Computed values

According to r2SCAN meta-GGA, RhGa$_{12}$Al$_6$ [P-1] has an E$_{form}$ of 0.0 eV per atom.
At the r2SCAN meta-GGA level, TaNb$_2$Ru [F-43m] shows an E$_{form}$ of -0.3 eV per atom.
At the DFT (PBEsol) level, SrLaCuIn [F-43m] shows an E$_{form}$ of -0.2 eV per atom.
According to HSE06 hybrid DFT, Na$_2$CuAsS$_4$ [I-42m] has an E$_{form}$ of -0.6 eV per atom.
According to HSE06 hybrid DFT, Na3ScBr6 [P21/c] has an E$_{form}$ of -1.8 eV per atom.
According to optB88-vdW, Ni$_2$B [I4/mcm] has an E$_{form}$ of -0.2 eV per atom. Measurements on it find a formation enthalpy of -63.8 kJ/mol (tetragonal, 298 K).
According to r2SCAN+rVV10, Tb$_2$TeS$_2$ [Immm] has an E$_{form}$ of -2.2 eV per atom.
At the r2SCAN meta-GGA level, tetragonal TlCuFe2Se2S2 [I-4m2] shows an E$_{form}$ of -0.5 eV per atom.
According to r2SCAN0, Ba4Au3Ge20 [Pm-3n] has an E$_{form}$ of -0.4 eV per atom.
According to r2SCAN meta-GGA, CoV$_2$S$_4$ [C2/m] has an E$_{form}$ of -1.0 eV per atom.
According to PET-OMAD-S (machine-learned potential), ZnIn$_3$AsSe$_4$ [P1] has an E$_{form}$ of -0.5 eV per atom.
According to HSE06 hybrid DFT, NaLi$_2$P [R3m] has an E$_{form}$ of -0.6 eV per atom.
At the r2SCAN meta-GGA level, Ba$_2$CuSi [R3m] shows an E$_{form}$ of -0.3 eV per atom.
According to HSEsol, Sr$_7$Sc$_{16}$TeSe$_{32}$ [P-1] has an E$_{form}$ of -2.0 eV per atom.
According to PET-OMAD-S (machine-learned potential), Ti2SiGe [P2/m] has an E$_{form}$ of -0.6 eV per atom.
At the r2SCAN+rVV10 level, Ag$_3$CrSe$_4$ [P-43m] shows an E$_{form}$ of -0.1 eV per atom.